When free carriers (electrons) in Na₂ZnSi₂O₆ in Fdd2, orthorhombic is calculated with r2SCAN with spin–orbit coupling, the peak thermoelectric power factor per relaxation time at room temperature is 2.9 ×10¹⁰ W/(m K² s), the peak thermoelectric power factor per relaxation time at 600 K is 8.0 ×10¹⁰ W/(m K² s) and the peak thermoelectric power factor per relaxation time at 900 K is 15 ×10¹⁰ W/(m K² s). We ran r2SCAN+rVV10 on Cs₃LaBi₂Se₆ in C2/m, monoclinic and found that its calculated energy band gap is 2.30 eV. We ran r2SCAN with HSE06 band edges on Hf-site La in monoclinic HfO₂ in P2₁/c, monoclinic and found that its no-phonon line energy for electron trapping by the defect in charge state 0 is 4.90 eV, its E_rel (e⁻ capture at q = 0) is 1.24 eV, its avg. phonon energy (e⁻ capture at q = 0) is 54 meV, its lower-bound Huang-Rhys factor for capture of an electron by the defect with charge 0 is 22.7, its classical electron capture barrier for charge state 0 is 2.71 eV and its peak photon energy emitted if electron capture by the 0 charge state is radiative is 3.66 eV. When TaMo7 in Pmmm is calculated with DFT-r2SCAN, the average Bader charge of Ta is 0.63 e and the average Bader charge of Mo is -0.09 e. When Ni₃Cu₂ in R3̄m, rhombohedral is calculated with DFT-r2SCAN, the real part ε1 of the complex permittivity for 633 nm light is -12 and the dielectric loss factor ε″ at 633 nm wavelength is 19. When P63/mmc C(0001) on I4/mmm Ba3In2O6(001) is calculated with r2SCAN+rVV10, the minimum interfacial distance is 3.13 Å and the interface dipole is 0.0229 eV. When LaHBr₂ in P6₃/mmc, hexagonal (T/K = 600) is calculated with r2SCAN+rVV10, the a-axis lattice thermal conductivity is 3.9 W m⁻¹ K⁻¹, the lattice thermal conductivity along the b axis is 3.9 W m⁻¹ K⁻¹ and the lattice thermal conductivity along [001] is 0.56 W m⁻¹ K⁻¹. When TlNpVCl₆ in P3̄1c, trigonal is calculated with DFT-HSE06, the max abs(m) in Np atomic spheres is 3.69 Bohr magnetons and the max abs(m) in V atomic spheres is 2.50 Bohr magnetons. We ran DFT-r2SCAN on Hf₆CoRu₅ in Immm, orthorhombic and found that its average Bader charge of Hf is 1.54 e, its average Bader charge of Co is -0.93 e and its average Bader charge of Ru is -1.67 e. When Y₆Al₃O in Cmc2₁, orthorhombic is calculated with DFT-r2SCAN, the d ln M/d ln V is 1.80 and the bulk modulus of elasticity is 58.1 GPa. We ran r2SCAN, of the electrons alone, at long wavelengths on Ba₃Al₃N₅ in P1̄, triclinic and found that its optical anisotropy Δn is 0.179 and its optical refractive index is 2.383. We ran DFT-PBEsol on Ti₂W₂N₃ in I4/mmm, tetragonal and found that its mean density of states in a window of roughly ±0.2 eV centred on EF is 0.347 states/eV per atom.